| Compound | Space group | Case | Theory | Remark | Surface formation energy [J m⁻²] |
|---|---|---|---|---|---|
| (10-11)-oriented Sr3Bi2 surface | R-3c, No. 167 | 10.4 Å thick | PBEsol+D3(BJ) | doubtful: it includes the strain energy of another functional's geometry | 0.61 |
| (100)-oriented Au3SnSb2 surface | I4/mmm, No. 139 | 6.0 Å thick | vdW-DF2 | doubtful: it includes the strain energy of another functional's geometry | 0.36 |
| (101)-oriented CaHfN2 surface | I41/amd, No. 141 | - | r²SCAN | - | 1.10 |
| (110)-oriented CaFe4Al8 surface | I4/mmm, No. 139 | - | r²SCAN | - | 1.74 |
| (11-20)-oriented delafossite CuAlO2 surface | R-3m, No. 166 | CuAlO2-terminated, with CuAlO2 beneath | r²SCAN | - | 1.55 |
| (4-1-32)-oriented Ba12MgAu7 surface | R-3, No. 148 | - | r²SCAN | - | 0.38 |
| (10-10)-oriented beta-CuSCN surface | P63mc, No. 186 | CuSCN-terminated, with CuSCN beneath | r²SCAN | - | 0.15 |
| Sc6IrO12 | R-3 | (0001) surface, ending in 3 O over 3 O and 3 Sc | r²SCAN | - | 0.92 |
| (010)-oriented Ta2Pd surface | Fmmm, No. 69 | 12.8 Å thick | HSE | doubtful: it includes the strain energy of another functional's geometry | 2.49 |
| (11-20)-oriented ZnAlPS surface | R3m, No. 160 | ZnAlPS-terminated, with ZnAlPS beneath | r²SCAN | - | 0.79 |
| (013)-oriented MgPdTeO6 surface | Pnc2, No. 30 | - | r²SCAN | - | 1.36 |
| (100)-oriented Cu2O surface | Cmcm, No. 63 | 11.0 Å thick | GGA-PBEsol | - | 0.31 |
| (110)-oriented Zr2AuAg surface | P4/mmm, No. 123 | 8.6 Å thick | r²SCAN | - | 1.45 |
| Zr3SiC | Cmcm | (011) surface | r²SCAN | - | 1.97 |
| (211)-oriented Fe7Ir surface | Im-3m, No. 229 | - | r²SCAN | - | 2.63 |
| (111)-oriented Gd5Rh11 surface | F-43m, No. 216 | - | r²SCAN | - | 1.84 |